First-principles data

Formula & Space group & Functional & SOC-corrected r2SCAN band gap [eV] \\
\hline
hexagonal TlAs4O6I & P6/mmm, #191 & r2SCAN + spin-orbit coupling & 2.97 \\
ThTa4O12 & I4/mmm & r2SCAN + spin-orbit coupling & 2.48 \\
chalcopyrite-type LiPN2 & - & r2SCAN + spin-orbit coupling & 4.35 \\
Ra2MgB6O12 & R-3 & r2SCAN + spin-orbit coupling & 5.74 \\
triclinic C10H8N2Se & P-1, #2 & r2SCAN + spin-orbit coupling & 3.05 \\
orthorhombic BiInSn2Se5 & Cmc2_1, #36 & r2SCAN + spin-orbit coupling & 0.82 \\
rhombohedral Bi3AsTe3S3 & R3m, #160 & r2SCAN + spin-orbit coupling & 0.00 \\
Cs2Tl3NpO6 & C2/m & r2SCAN + spin-orbit coupling & 0.95 \\